{"compound": "Rb6PoO6", "space_group": "R-3", "method": "r2SCAN + SOC", "spin-splitting energy ΔE (VB) [meV]": 0.00, "valence-band spin-splitting coefficient α [eV Å]": 0.00, "conduction band spin-splitting energy [meV]": 0.00, "CB spin-splitting coefficient α [eV Å]": 0.00}
{"compound": "Cs2RbTlCl4", "space_group": "No. 10", "method": "r2SCAN + SOC", "spin-splitting energy ΔE (VB) [meV]": 0.00, "valence-band spin-splitting coefficient α [eV Å]": 0.00, "conduction band spin-splitting energy [meV]": 0.00, "CB spin-splitting coefficient α [eV Å]": 0.00}
{"compound": "Zr2Se3S3", "space_group": "Pm", "method": "r2SCAN + SOC", "spin-splitting energy ΔE (VB) [meV]": 0.00, "conduction band spin-splitting energy [meV]": 0.00}
{"compound": "Cs2BiWO4(PO4)", "space_group": "No. 73", "method": "r2SCAN + SOC", "spin-splitting energy ΔE (VB) [meV]": 0.00, "valence-band spin-splitting coefficient α [eV Å]": 0.00, "conduction band spin-splitting energy [meV]": 0.00, "CB spin-splitting coefficient α [eV Å]": 0.00}
{"compound": "Na2HfGe2O7", "space_group": "P-1", "method": "r2SCAN + SOC", "spin-splitting energy ΔE (VB) [meV]": 0.00, "valence-band spin-splitting coefficient α [eV Å]": 0.00, "conduction band spin-splitting energy [meV]": 0.00, "CB spin-splitting coefficient α [eV Å]": 0.00}
{"compound": "Ba2TiSe5", "space_group": "No. 14", "method": "r2SCAN + SOC", "spin-splitting energy ΔE (VB) [meV]": 0.00, "valence-band spin-splitting coefficient α [eV Å]": 0.00, "conduction band spin-splitting energy [meV]": 0.00, "CB spin-splitting coefficient α [eV Å]": 0.00}
{"compound": "C7H11NO4S", "space_group": "No. 2", "method": "r2SCAN + SOC", "spin-splitting energy ΔE (VB) [meV]": 0.00, "valence-band spin-splitting coefficient α [eV Å]": 0.00, "conduction band spin-splitting energy [meV]": 0.00, "CB spin-splitting coefficient α [eV Å]": 0.00}
{"compound": "C15H13ClN4O", "space_group": "P-1", "method": "r2SCAN + SOC", "spin-splitting energy ΔE (VB) [meV]": 0.00, "valence-band spin-splitting coefficient α [eV Å]": 0.00, "conduction band spin-splitting energy [meV]": 0.00, "CB spin-splitting coefficient α [eV Å]": 0.00}
{"compound": "Sc2SnSe4", "space_group": "No. 63", "method": "r2SCAN + SOC", "spin-splitting energy ΔE (VB) [meV]": 0.00, "valence-band spin-splitting coefficient α [eV Å]": 0.00, "conduction band spin-splitting energy [meV]": 0.00, "CB spin-splitting coefficient α [eV Å]": 0.00}
{"compound": "Bi2Ge3S6", "space_group": "C2/m", "method": "r2SCAN + SOC", "spin-splitting energy ΔE (VB) [meV]": 0.00, "valence-band spin-splitting coefficient α [eV Å]": 0.00, "conduction band spin-splitting energy [meV]": 0.00, "CB spin-splitting coefficient α [eV Å]": 0.00}
{"compound": "YWN3", "space_group": "No. 161", "method": "r2SCAN + SOC", "spin-splitting energy ΔE (VB) [meV]": 34, "conduction band spin-splitting energy [meV]": 290}
{"compound": "monoclinic ZnMoO4", "method": "r2SCAN + SOC", "spin-splitting energy ΔE (VB) [meV]": 0.00, "valence-band spin-splitting coefficient α [eV Å]": 0.00, "conduction band spin-splitting energy [meV]": 0.00, "CB spin-splitting coefficient α [eV Å]": 0.00}
{"compound": "Na2PdF6", "space_group": "No. 150", "method": "r2SCAN + SOC", "spin-splitting energy ΔE (VB) [meV]": 4, "conduction band spin-splitting energy [meV]": 0.00}
{"compound": "C7H9Cl2GaN", "space_group": "No. 12", "method": "r2SCAN + SOC", "spin-splitting energy ΔE (VB) [meV]": 0.00, "valence-band spin-splitting coefficient α [eV Å]": 0.00, "conduction band spin-splitting energy [meV]": 0.00, "CB spin-splitting coefficient α [eV Å]": 0.00}
{"compound": "Rb2PtP2", "space_group": "No. 63", "method": "r2SCAN + SOC", "spin-splitting energy ΔE (VB) [meV]": 0.00, "valence-band spin-splitting coefficient α [eV Å]": 0.00, "conduction band spin-splitting energy [meV]": 0.00, "CB spin-splitting coefficient α [eV Å]": 0.00}
{"compound": "CsOCN", "space_group": "Ima2", "method": "r2SCAN + SOC", "spin-splitting energy ΔE (VB) [meV]": 0.00, "conduction band spin-splitting energy [meV]": 0.00}